Ga2 In4 S1 Se5 (space group Cm, no. 8) by PBE+D3(BJ) → average electron effective mass 0.09 m0
Al1 Co1 Si1 (space group F-43m, no. 216) by PBEsol with the coupling to phonons → Sommerfeld constant γ 7.32 mJ/(mol K²)
As2 B1 Ga1 (space group P-4m2, no. 115), (001) biaxial strain, ε = +2.4% by GGA-PBEsol → shear modulus (VRH average) 63.64 GPa, Young's modulus (Voigt–Reuss–Hill average) 152.8 GPa, elastic modulus C11 167.1 GPa, elastic modulus C12 25.40 GPa, elastic modulus C13 56.21 GPa
Fe1 Te1 V1 (space group F-43m, no. 216), double counting: fixed, kelvin: 600 by PBEsol+DMFT at 600 K with a fixed double counting, paramagnetic → band gap of the paramagnetic state from DMFT 0.0 eV, DMFT mass renormalization 1.7, γ per formula unit (DMFT) 17.6 mJ/(mol K²), largest PM-state long-lived site magnetic moment along one axis calculated with DMFT 0.9 Bohr magnetons, maximum DMFT instantaneous local moment √⟨m_z²⟩ 2.10 Bohr magnetons
Cl4 I2 Pb3 (space group P-3m1, no. 164) by r²SCAN, of the electrons alone, at long wavelengths → birefringence δ 0.158, RI 2.167
half-Heusler MnPdSb by r²SCAN → calculated band gap 0.00 eV
antifluorite rubidium sulphide (space group Fm-3m, no. 225), +2.25% strain along [001], no Poisson relaxation by r²SCAN (remark: doubtful) → direction-averaged hole mass m_h (harmonic mean) 2.849 m0
ordered Zn0.5Cd0.5O (space group P4/mmm, no. 123) by PBEsol+D4 → formation energy from the elements -1.16 eV per atom
Cl6 In2 Zr1 (space group Fm-3m, no. 225) by r²SCAN+rVV10 → calculated band gap 3.00 eV
Cr2 O4 Pb1 (space group Fd-3m, no. 227) by GGA-PBE → mean atomic volume 12.9 Å³ per atom
LuGa3 (space group Pm-3m), neutral Ga vacancy, 32-atom cell, Lu-rich by GGA-PBEsol → energy of formation 0.49 eV
Zr3Rh2PtSn3 (space group P-62m) by r²SCAN → mass density 9.79 g/cc, signed distance to the hull of all other phases (positive above) 140 meV/atom, atomisation energy per atom 5.63 eV per atom, total density of states (TDOS) at E_F 0.73 per eV per atom
ScPt4Al (space group I4/mmm) by r²SCAN → formation energy from the elements -1.14 eV per atom
ordered Sc0.5Ga0.5N (space group P3m1, no. 156), ε_biax = +2% in the (0001) plane, all other strains zero by GGA-PBEsol → average distance from each atom to its closest neighbor 2.008 Å, min. Ga–1NN distance 1.961 Å, longest Ga bond length in the first coordination shell 2.049 Å
ordered Sn0.0625Ge0.0625Si0.875 (space group P-42m, no. 111) by GGA-PBEsol (remark: doubtful: the gap is so narrow that the bands may be inverted) → direction-averaged hole mass m_h (harmonic mean) 0.215 m0
caesium hexafluoroantimonate (CsSbF6) (space group Fm-3m, no. 225) by r²SCAN → magnetic moment 0.00 Bohr magnetons per atom